Calculated properties

Compound  Space group  Case  Functional  Average surface stress (f_xx + f_yy)/2 (positive in tension) [N/m]
Ba(PF6)F  P-1  (001) surface, ending in half a plane of F over F and F  r2SCAN  0.3
tetragonal ErCu4Al8  I4/mmm  (110) surface, terminated by half a plane of ErCu2, with 2 Al beneath  r2SCAN  1.0
monoclinic CaAg2IrF8  P2/m  (010) surface, terminated by half a plane of CaF2, with Ag beneath  r2SCAN  0.8
orthorhombic Sc6Ni5  Immm  (001) surface, terminated by half a plane of Sc2Ni, with Sc2Ni and Ni beneath  r2SCAN  1.6
tetragonal DyCuSb2  P4/nmm  (100) surface, DyCuSb2-terminated, with DyCuSb2 beneath  r2SCAN  1.0
tetragonal ordered Ta0.5Nb2.5Sb  P-4m2  (001) surface, terminated by half a plane of Nb, with Nb2Sb beneath  r2SCAN  2.6
tetragonal Ti5Se4  I4/m  (100) surface, Se-terminated, with Ti beneath  r2SCAN  -0.3
AgZn2GaS4  I-42m  (101) surface, ending in half a plane of Ag over S  r2SCAN  -0.2
trigonal NiCoAsO6  P-31c  (10-10) surface, terminated by AsO2 (out of CoAsO4), with CoO2 (out of CoAsO4) and Ni2O4 beneath  r2SCAN  -0.3
Sc4Se3S2  C2/m  (31-2) surface, ending in Sc4Se3S2 over Sc4Se3S2  r2SCAN  1.3
tetragonal MgCo2B2  I4/mmm  (103) surface, Co-terminated, with B beneath  r2SCAN  1.1
tetragonal Ba3Ti2S7  I4/mmm  (110) surface, terminated by half a plane of S, with Ba3Ti2S3 beneath  r2SCAN  0.4
BaMg2InSn  P4/nmm  (100) surface, ending in BaMg2InSn over BaMg2InSn  r2SCAN  0.8
La3Pt4Ga2  C2/m  (001) surface, ending in Pt over Ga  r2SCAN  -0.7
CrB2  P63/mmc  (10-12) surface, ending in Cr over B  r2SCAN  -0.7
monoclinic TiNb5C5  C2/m  (001) surface, terminated by half a plane of Nb, with NbC beneath  r2SCAN  1.8